crystal & space group & method & remark & result \\
\hline
Ti$_{3}$Mn$_{3}$GeSi$_{2}$ & P-62m, hexagonal & DFT-r2SCAN & - & magnetic moment per formula unit 7.60 μB \\
LaAcS3 & Pnma & r2SCAN+rVV10 & - & total spin moment 0.00 μB per formula unit \\
CaTe & Pm-3m & r2SCAN+rVV10 & - & magnetic moment 0.00 μB/formula unit \\
K$_{13}$Cu$_{15}$Te$_{14}$ & P3, trigonal & HSE06+D3 & - & magnetic moment per formula unit 0.00 μB \\
CoFeB & Ima2 & DFT-PBE & - & total spin moment 2.93 μB per formula unit \\
LiGeBO$_{4}$ & I-4, tetragonal & DFT-r2SCAN & - & total magnetic moment per formula unit 0.00 μB \\
Hf2CrAl & P4/mmm & DFT-r2SCAN & - & net magnetic moment 0.73 μB per formula unit \\
Mn$_{3}$As$_{2}$ & C2/m, monoclinic & DFT-r2SCAN & other calculations of this phase find no net moment & magnetic moment per formula unit 8.29 μB \\
Hf$_{4}$Al$_{3}$ & P6/mmm, hexagonal & DFT-PBE & - & total magnetic moment 0.00 μB/formula unit \\
BaIrTe$_{3}$ & P4/nmm, tetragonal & DFT-r2SCAN & - & total spin moment 0.00 μB/formula unit \\
OsTe$_{2}$Br$_{12}$ & C2/m, monoclinic & rVV10 & another spin order may be lower & net magnetic moment 2.00 μB per formula unit \\
AgPbFeF6 & P42nm & r2SCAN+U & - & total magnetic moment per formula unit 0.00 μB \\
Rb$_{2}$HfGeO$_{5}$ & Cmcm, orthorhombic & DFT-r2SCAN & - & magnetic moment per formula unit 0.00 μB \\
MoBr3 & C2/m & rev-vdW-DF2 & - & total spin moment 0.00 μB per formula unit \\
Ni3B7O13Cl & F-43c & r2SCAN+U & - & magnetic moment 0.00 μB per formula unit \\
trigonal LiNbO$_{3}$ & - & DFT-HSE06 & - & magnetic moment 0.00 μB/formula unit \\